Ra2SiO4 in P213 by r2SCAN meta-GGA -> first-step mass uptake from ice 13.2 %